DFT results

formula & symmetry & theory & result \\
\hline
TiSb & F-43m, cubic & DFT (r2SCAN) & unit cell volume 243.2 Å³; number of formula units Z 4 \\
CuAu$_{2}$ & Pnma, orthorhombic & DFT-PBEsol & unit-cell volume 182.6 Å³; number of formula units Z 4 \\
Pd$_{3}$CrAs$_{2}$ & Ibam, orthorhombic & DFT (r2SCAN) & cell volume (24 atoms) 377.9 Å³; volume per atom 15.75 Å³ \\
Rb$_{2}$SiH$_{6}$ & Fm-3m, cubic & DFT-PBEsol & unit cell volume 510.6 Å³; number of formula units Z 4 \\
BiTeBr & P3m1 & r²SCAN+rVV10 & unit-cell volume (Z = 1) 105.2 Å³ \\
cubic ZrN & - & DFT (r2SCAN) & volume of the unit cell (8 atoms) 96.16 Å³ \\
BaSrIrGa & Cm & hybrid DFT (HSE06) & unit-cell volume (Z = 2) 282.2 Å³ \\
ordered Sn$_{0.25}$Ge$_{0.125}$Si$_{0.625}$ & P3m1, trigonal & DFT (r2SCAN) & unit cell volume 191.0 Å³; number of atoms in the cell 8 \\
In$_{2}$Zr$_{6}$N & Fm-3m, cubic & DFT (r2SCAN) & unit cell volume (36 atoms) 730.7 Å³ \\
AlInSe$_{3}$ & Cc, monoclinic & hybrid DFT (HSE06) & cell volume V (20 atoms) 559.0 Å³ \\
MoO2S & Amm2 & r²SCAN+D4 & unit-cell volume 138.1 Å³; number of formula units Z 2 \\
InPd$_{9}$ & I4/mmm, tetragonal & DFT-PBE & cell volume 328.4 Å³; number of atoms in the cell 20; volume per atom 16.42 Å³ \\
In3GaP4 & P-4m2 & DFT-PBEsol & cell volume V 192.0 Å³; number of formula units Z 1 \\
Sn$_{3}$STe$_{2}$ & P-3m1, trigonal & DFT-PBE & unit-cell volume (Z = 1) 180.1 Å³ \\
SnO2 & P1 & DFT-PBEsol & unit cell volume (Z = 4) 321.9 Å³ \\
Ni$_{3}$Ta$_{3}$Ge$_{2}$Si & P-6, hexagonal & DFT-PBEsol & unit-cell volume 123.7 Å³; number of formula units Z 1; volume per atom 13.75 Å³ \\
CsRb2KS2 & P-4m2 & DFT (r2SCAN) & cell volume 236.5 Å³; number of formula units Z 1 \\
Al4Co & C2/m & EAM (force field) & unit cell volume (10 atoms) 149.9 Å³; volume per atom 14.99 Å³ \\
Cd$_{2}$Mg$_{2}$S$_{3}$Te & Cmmm, orthorhombic & PBEsol+D3(BJ) & volume of the unit cell (16 atoms) 320.3 Å³ \\
Ge$_{2}$H$_{2}$Cl$_{4}$ & P2$_{1}$/c, monoclinic & rVV10 & conventional cell volume 363.8 Å³; number of formula units Z 2 \\
TiInPdTe$_{3}$ & P2$_{1}$/m, monoclinic & r²SCAN+rVV10 & volume of the unit cell 307.7 Å³; number of formula units Z 2 \\
FeRuSi$_{4}$ & R-3m, rhombohedral & DFT-PBE & volume of the conventional unit cell (hexagonal axes, 18 atoms) 252.5 Å³; volume per atom 14.03 Å³ \\
hcp Cu & - & DFT-PBE & unit cell volume 24.01 Å³; number of atoms in the cell 2 \\
ZrSe$_{5}$ & Cmcm, orthorhombic & optB88-vdW & unit cell volume 649.3 Å³; number of atoms in the cell 24 \\